DFT results

Task: estimate the r²SCAN result for rhombohedral Ni6Te3Se (R3).
Answer: unit-cell volume (hexagonal axes) 506.9 Å³ and number of formula units Z 3

Q: What does PET-MAD-S 1.6 (machine-learned potential) give for Nb3Al2 (P4/mbm)?
A: The unit cell volume is 171.0 Å³ and the number of atoms in the cell is 10.

Q: What does BLYP give for Ta3C2 (R-3c)?
A: The cell volume (hexagonal axes, Z = 6) is 402.6 Å³ and the volume per atom is 13.42 Å³.

Task: estimate the PET-MAD-S 1.6 (machine-learned potential) result for monoclinic CuAuAg4 (C2/m).
Answer: conventional cell volume 198.4 Å³ and number of atoms in the cell 12

Task: estimate the r2SCAN+rVV10 result for tetragonal C8H16O4 (I4).
Answer: unit cell volume (Z = 2) 425.0 Å³

Q: What does SevenNet-0 (machine-learned potential) give for orthorhombic InYS2 (Cmme)?
A: The unit cell volume is 372.2 Å³, the number of formula units Z is 4 and the volume per atom is 23.26 Å³.

Q: What does GGA-PBE give for trigonal Co10NiIr (P3m1)?
A: The unit cell volume (Z = 1) is 136.1 Å³ and the volume per atom is 11.34 Å³.

Q: What does TPSS give for cubic ZrNiCuAl (F-43m)?
A: The conventional cell volume is 231.0 Å³ and the number of formula units Z is 4.

Q: What does rVV10 give for triclinic C6H4ClNO2 (P1)?
A: The cell volume (Z = 1) is 152.3 Å³.

Task: estimate the PET-OMat-S (machine-learned potential) result for tetragonal Mg4Hf3ZrNi8 (I4/mmm).
Answer: unit cell volume 483.7 Å³ and number of formula units Z 2

Task: estimate the r²SCAN result for LN-type ZnTiO3.
Answer: unit cell volume (hexagonal axes) 308.1 Å³ and number of atoms in the cell 30

Q: What does SevenNet-l3i5 (machine-learned potential) give for Li2HfMoO4 (P-6m2)?
A: The volume of the conventional unit cell (Z = 1) is 82.63 Å³ and the volume per atom is 10.33 Å³.